Formula  Space group  Method  Result
A15 V<sub>3</sub>Pd  -  LDA  unit cell volume 104.4 Å³; number of atoms in the cell 8
KSnFBr2  P21/m  PET-MAD-S 1.6+D3(BJ) (machine-learned potential)  unit cell volume 269.0 Å³; number of formula units Z 2
Cs1 Pt1 Rb1  Pnma, No. 62  r2SCAN  unit cell volume 455.2 Å³; number of formula units Z 4
ErCuPb  P63mc  r2SCAN  unit cell volume 130.7 Å³; number of atoms in the cell 6
Ba3PbF8  Pm-3m  SevenNet-0 (machine-learned potential)  unit cell volume (Z = 1) 238.9 Å³; volume per atom 19.91 Å³
hexagonal Ce<sub>2</sub>O<sub>3</sub>  -  PBEsol  unit cell volume (5 atoms) 73.76 Å³
Hg2 P2 Pb1  P-4m2, No. 115  LDA  unit cell volume 111.2 Å³; number of formula units Z 1
O10 Po2 Ti3  Pbcn, No. 60  HSE06  unit cell volume (Z = 4) 691.2 Å³; volume per atom 11.52 Å³